## amorphous HZO (Hf:Zr = 56:44)
r2SCAN+rVV10 results
remark: a learned potential made the glass
mean Born charge (Hf): 5.04 e
mean Born charge (O): -2.54 e
mean Born charge (Zr): 5.14 e

## amorphous Sb10Ge7Se83
r2SCAN+rVV10 results
remark: a learned potential made the glass
mean Born charge (Ge): 2.51 e
mean Born charge (Sb): 2.56 e
mean Born charge (Se): -0.52 e